Calculated properties

Formula; Symmetry; Theory; Result
C13H10BrNO2; P-1; r2SCAN+rVV10; "nearest neighbours (C–H) 1.08 Å; nearest neighbours (C–N) 1.16 Å; nearest neighbours (C–O) 1.22 Å; nearest neighbours (C–C) 1.38 Å; nearest neighbours (C–Br) 1.90 Å"
Ni2FeTaO6; R3; r2SCAN+U; "nearest neighbours (Ta–O) 1.92 Å; nearest neighbours (Fe–O) 1.94 Å; nearest neighbours (Ni–O) 2.03 Å"
MgPd14Ga; P4/mmm; DFT-r2SCAN; "nearest neighbours (Pd–Ga) 2.72 Å; nearest neighbours (Pd–Pd) 2.73 Å; nearest neighbours (Mg–Pd) 2.74 Å"
Sc4Zr2N3S3; C2/c; DFT-r2SCAN; "nearest neighbours (Sc–N) 2.24 Å; nearest neighbours (Zr–N) 2.26 Å; nearest neighbours (Sc–S) 2.62 Å"
Ca2YRh; Amm2; r2SCAN+rVV10; "nearest neighbours (Y–Rh) 2.79 Å; nearest neighbours (Ca–Rh) 2.97 Å"
MgRuBi; I4/mmm; DFT-r2SCAN; "nearest neighbours (Mg–Ru) 2.69 Å; nearest neighbours (Ru–Bi) 2.82 Å"
Mg4Pd15Sn; P4/mmm; DFT-r2SCAN; "nearest neighbours (Mg–Pd) 2.77 Å; nearest neighbours (Pd–Pd) 2.77 Å; nearest neighbours (Pd–Sn) 2.80 Å"
Sr3EuZr4O12; Pm; DFT-r2SCAN; "nearest neighbours (Zr–O) 2.09 Å; nearest neighbours (Eu–O) 2.50 Å; nearest neighbours (Sr–O) 2.51 Å"
C3H3CuN2; P21/c; r2SCAN+rVV10; "nearest neighbours (C–H) 1.09 Å; nearest neighbours (C–N) 1.15 Å; nearest neighbours (Cu–N) 1.91 Å"
LaGaO3; P4/mbm; DFT-r2SCAN; "nearest neighbours (Ga–O) 1.96 Å; nearest neighbours (La–O) 2.53 Å"
Ni5Te; C2/m; DFT-r2SCAN; "nearest neighbours (Ni–Ni) 2.45 Å; nearest neighbours (Ni–Te) 2.53 Å"
RbHg2F8; P-1; DFT-r2SCAN; "nearest neighbours (Hg–F) 1.97 Å; nearest neighbours (Rb–F) 2.89 Å"